Calculated properties

## I-42d AgAlTe2(101) on I-42d CdSnAs2(101), fit 2
r²SCAN+rVV10 with dielectric-dependent hybrid r²SCAN band edges results
remark: this method missed its lab check
VBM of AgAlTe₂ relative to CdSnAs₂: -0.74 eV
CBM of AgAlTe₂ relative to CdSnAs₂: 1.36 eV

## BaGa₂As₂ (space group P2₁/c), (1 0 0) surface plane, top layer Ba, then As, from the bulk band edges
hybrid DFT (HSE06) results
valence band maximum below the vacuum level: 2.92 eV

## Sc₃Zr₃CuTe₂ (space group P6̄2m)
DFT (r2SCAN) results
ρλ product along the least favorable axis: 34.7 ×10⁻¹⁶ Ω m²

## Ba₂CuPO (space group P2₁/m)
DFT (r2SCAN) results
nearest-neighbour Cu–O distance: 2.07 Å
nearest-neighbour Cu–P distance: 2.33 Å
nearest-neighbour Ba–O distance: 2.60 Å

## CuAsO₄ (space group I4̄)
hybrid DFT (HSE06) results
computed VBM–CBM gap: 2.38 eV

## Cu₃Sn(PO₄)₄ (space group Pm)
DFT (r2SCAN) results
electron density-of-states effective mass: 6.1 m_e
CB effective density of states at 300 K: 3.8e+20 per cm³
spacing of the two lowest conduction bands in the spin channel of the CBM: 0.11 eV
hole effective mass: 2.6 m_e
hole density-of-states effective mass: 4.7 m_e
Nv at 300 K: 2.6e+20 per cm³

## Ca₂Ru₂Si₂B (space group C2/m)
DFT (r2SCAN) results
principal EFG component Vzz at the Ca site: -1.00 ×10²¹ V/m²
EFG asymmetry (Ca): 0.26
Ca NQCC (absolute value): 0.982 MHz
highest pure quadrupole resonance frequency of calcium: 0.209 MHz
principal EFG component Vzz at the Ru site: 5.79 ×10²¹ V/m²
EFG asymmetry (Ru): 0.38

## orthorhombic YGe (001)/tetragonal TiGa₃ (001) junction
r²SCAN+rVV10 results
ideal work of separation: 2.04 J m⁻²
minimum distance across the interface d_min: 2.63 Å
Φ(YGe) − Φ(TiGa₃): -1.10 eV

## Sc10Ga3Te3 (space group P-62m)
DFT (r2SCAN) results
modulus of rigidity: 50.8 GPa
Young's modulus of elasticity: 125 GPa
Poisson coefficient: 0.23
theoretical density: 4.99 g/cm³
bulk modulus B: 77.9 GPa
universal anisotropy: 0.05

## AlF3 (space group Pm-3m), F vacancy, in the growth that favours it most
r²SCAN with HSE06 band edges results
remark: The perfect crystal gains by a distortion that a defect or a carrier set off in another calculation, so it is probably unstable at 0 K, and these numbers are for the undistorted form
defect formation energy of the +1 charge state for EF at the valence band edge: -4.86 eV
defect formation energy of the 0 charge state for EF at the valence band edge: 2.12 eV
defect formation energy of the -1 charge state for EF at the valence band edge: 9.83 eV

## Sc₆C₂Bi₃ (space group I4/mmm)
DFT (r2SCAN) results
ΔEf: -0.81 eV/atom

## Sr₂Zn₃Al₅ (space group P4̄m2)
DFT (r2SCAN) results
nearest-neighbour Zn–Al distance: 2.58 Å
dNN(Zn–Zn): 2.60 Å
dNN(Al–Al): 2.69 Å
nearest-neighbour Sr–Al distance: 3.31 Å

## CuAu4Al3 (space group I4/mmm)
DFT (r2SCAN) results
modulus of rigidity: 24.6 GPa
Young's modulus of elasticity: 69.9 GPa
Poisson coefficient: 0.42
theoretical density: 12.4 g/cm³
bulk modulus B: 145 GPa
universal anisotropy: 8.3

## Sr2RuCdO6 (space group C2/m)
MACE-MPA-0 (machine-learned potential) results
bulk modulus B: 113 GPa

## SrZnAs₂ (space group I4/mmm)
DFT (r2SCAN) results
colour parameter L*: 54
a* value: 8
CIELAB yellow-blue coordinate b*: -12
C* (CIELAB color): 14

## Ga4B2As5Sb (space group P3m1)
DFT-PBEsol results
elastic stiffness c33: 181.3 GPa
elastic stiffness c44: 39.20 GPa
Poisson's ratio νH in the Hill approximation: 0.254
estimated Vickers hardness (empirical correlation): 6.940 GPa